With r2SCAN+rVV10, we obtain for GeVTe₃ (space group P-1, #2) a monolayer electron affinity of 4.98 eV, a layer thickness between outermost atomic planes of 3.54 Å, a d_interlayer (bulk) of 6.81 Å and a shortest interatomic distance between layers of 3.97 Å.